Calculated properties

AlCaCl5FIn [P1] / r2SCAN / cell volume V: 234.9 Å³ / number of atoms in the cell: 9
Cs2CuAuI6 [I4/mmm] / SOGGA11 / cell volume V: 1333 Å³ / number of formula units Z: 2
Cd2O6PY [R-3] / SevenNet-l3i5+D3(BJ) (machine-learned potential) / cell volume V (hexagonal axes, Z = 3): 344.4 Å³
B20 manganese monosilicide / rev-vdW-DF2 / cell volume V (8 atoms): 91.34 Å³
AgOsSc2 [P4/mmm] / SevenNet-0 (machine-learned potential) / cell volume V: 74.04 Å³ / number of atoms in the cell: 4 / volume per atom: 18.51 Å³
AsKSe2 [Cc] / r2SCAN+D3 / cell volume V (Z = 8): 967.4 Å³ / volume per atom: 30.23 Å³
F4MgTl2 [I4/mmm] / r2SCAN / cell volume V (14 atoms): 228.5 Å³
AsMgNa [P4/nmm] / r2SCAN+rVV10 / cell volume V: 134.9 Å³ / number of formula units Z: 2 / volume per atom: 22.48 Å³
Eu2HF3 [Pn-3m] / r2SCAN / cell volume V (Z = 2): 192.8 Å³ / volume per atom: 16.07 Å³
IrNb [P2/m] / HISS / cell volume V (6 atoms): 93.89 Å³
Co2Sn3Y3 [C2/m] / MACE-MPA-0 (machine-learned potential) / cell volume V: 358.9 Å³ / number of formula units Z: 2
TaVO5 [I4mm] / PET-MAD-S 1.6 (machine-learned potential) / cell volume V: 236.7 Å³ / number of formula units Z: 2
Ba4I4Pt [C2/m] / r2SCAN+rVV10 / cell volume V: 799.4 Å³ / number of atoms in the cell: 18 / volume per atom: 44.41 Å³
zinc-blende beryllium sulfide [F-43m] / r2SCAN / cell volume V (8 atoms): 115.4 Å³ / volume per atom: 14.43 Å³
layered α-lithium aluminate / r2SCAN / cell volume V (hexagonal axes, Z = 3): 95.88 Å³ / volume per atom: 7.990 Å³
PbSn2SSe2 [P-3m1] / PET-MAD-S 1.6 (machine-learned potential) / cell volume V (6 atoms): 163.5 Å³